Calculated properties

HISS predicts that the (101) LaCu2P2 surface [I4/mmm, No. 139] (film thickness 11.0 Å) has a DOS near EF (about ±0.2 eV) of 0.232 states/eV per atom.

r²SCAN+rVV10 gives Sb2Se3 [P21/m] an elastic stiffness constant C46 of 13.9 GPa.

r²SCAN with HSE06 band edges predicts that interstitial H (H_i) in chalcopyrite Ga0.5Al0.5P (under the most favorable growth conditions for the defect) has a defect formation energy at mid-gap of 2.20 eV.

GGA-PBEsol gives Cd5HgS4Te2 [P1] a frequency of the lowest Γ-point optical mode (negative values denote imaginary frequencies) of 30.62 cm⁻¹.